First-principles data

Within r²SCAN+rVV10, Ba2CaSe3 (space group P-3m1) is found to have a vib. entropy (50 K) of 35.4 J/(mol K), a vib. entropy (100 K) of 102.0 J/(mol K), a vib. entropy (200 K) of 193.2 J/(mol K), a vib. entropy (298 K) of 250.8 J/(mol K), a vib. entropy (600 K) of 354.0 J/(mol K) and a vib. entropy (1000 K) of 429.6 J/(mol K). KNaO7P2Zn (space group P2_1/c, no. 14) was studied in r²SCAN, where its heat capacity at constant volume (50 K) equals 50 J/(mol K), its heat capacity at constant volume (100 K) equals 104 J/(mol K), its heat capacity at constant volume (200 K) equals 168 J/(mol K), its heat capacity at constant volume (298 K) equals 206 J/(mol K), its heat capacity at constant volume (600 K) equals 263 J/(mol K) and its heat capacity at constant volume (1000 K) equals 284 J/(mol K). Y4PdAu2Zn (space group R-3m) was studied in PBEsol+DMFT, where its γel equals 9.560 mJ/(mol K²). Within r²SCAN, Cu6Sn5 with 5/12 of the Cu sublattice occupied by Co and 5/10 of the Sn sublattice by Sb is found to have a ΔV/V on formation from the elements of -12.9 %, an energy of formation ΔEf of -0.0257 eV/atom and an energy above the convex hull of competing phases of 0.044 eV/atom. amorphous B55Al24Ge12Si9 oxide was studied in r²SCAN+rVV10 (remark: a learned potential made the glass; the cells have voids), where its S_vib(300 K) equals 1.73 k_B per atom and its zero-point energy equals 112 meV per atom. glassy magnesium-zinc-gold (70 at.% Mg, 27 at.% Zn and 3 at.% Au) was studied in r²SCAN (remark: a learned potential made the glass), where its S_vib(300 K) equals 4.19 k_B per atom and its zero-point energy equals 30.7 meV per atom. AlLaMg (space group P-62m, no. 189) was studied in r²SCAN, where its ΔE_hull equals 8 meV per atom, its E_coh per atom equals 3.42 eV atom⁻¹, its N(EF) equals 0.25 per eV per atom, its γ_band equals 1.74 mJ/(mol K²) and its calculated density equals 3.92 g/cc. Within PBEsol+DMFT, GeNiY2 (space group Amm2, no. 38) is found to have a γel of 5.860 mJ/(mol K²).